post-perovskite CaSnO$_3$ was studied in HSE06, where its conventional cell volume equals 243.4 Å³ and its number of atoms in the cell equals 20.
LiHgC$_{12}$ in P6/mmm was studied in PBEsol (remark: doubtful: it relaxed to a cell whose proportions differ from the given one's by over 8%), where its conventional cell volume equals 170.8 Å³ and its number of atoms in the cell equals 14.
BaCoF$_4$ in Cmc2$_1$ was studied in r2SCAN+D4, where its unit cell volume (Z = 4) equals 353.0 Å³.
Mg3Te2Cl2 in I213 was studied in PBEsol+D3, where its cell volume V equals 673.1 Å³ and its number of atoms in the cell equals 28.
PbSeS in Ima2 was studied in PBEsol, where its volume of the unit cell (Z = 4) equals 294.5 Å³ and its volume per atom equals 24.55 Å³.
Cs$_2$Ag$_2$HfSe$_3$S in P1 was studied in MACE-MPA-0 (machine-learned potential), where its cell volume equals 294.0 Å³ and its number of formula units Z equals 1.
AuCdPb$_8$ in C222 was studied in MACE-MPA-0 (machine-learned potential), where its volume of the unit cell (20 atoms) equals 620.1 Å³ and its volume per atom equals 31.00 Å³.
ScNb$_2$Si in P4/mmm was studied in r²SCAN, where its volume of the conventional unit cell equals 69.74 Å³, its number of atoms in the cell equals 4 and its volume per atom equals 17.43 Å³.
Within PBEsol, SnV$_2$CS$_2$ in P-3m1 is found to have a conventional cell volume of 88.80 Å³ and a number of formula units Z of 1.
HfScZr$_2$Cu$_4$Si$_8$ in I4mm was studied in PET-MAD-S 1.6 (machine-learned potential), where its unit cell volume equals 492.3 Å³, its number of atoms in the cell equals 32 and its volume per atom equals 15.38 Å³.
Within r2SCAN0, monoclinic Ag$_3$VO$_4$ is found to have a unit-cell volume (Z = 4) of 470.4 Å³.
Cu$_4$ZnSn in F-43m was studied in r²SCAN, where its volume of the conventional unit cell equals 330.0 Å³ and its number of atoms in the cell equals 24.
MnCl in P-3m1 was studied in r2SCAN+rVV10, where its unit cell volume equals 82.16 Å³ and its number of atoms in the cell equals 4.
Within HSE06, MgY$_3$O in Pm-3m is found to have a cell volume (Z = 1) of 112.9 Å³.
Within r²SCAN, Nb$_4$SiC$_2$S in P-6m2 is found to have a unit cell volume of 110.7 Å³ and a number of atoms in the cell of 8.
Within rVV10, W$_2$Se$_3$Te in C2/m is found to have a unit cell volume of 547.2 Å³ and a number of atoms in the cell of 24.